Calculated properties

- monoclinic LiCrV₂O₄ (C2/c): r2SCAN+U volume of the unit cell 299.2 Å³, number of formula units Z 4
- trigonal Rb₂PtC₂ (P3̄m1): WC volume of the unit cell (5 atoms) 127.6 Å³
- rock salt PbTe (Fm3̄m): r²SCAN volume of the unit cell (Z = 4) 277.4 Å³
- tetragonal Ti₃Cu (P4/mmm): r²SCAN volume of the unit cell (4 atoms) 64.08 Å³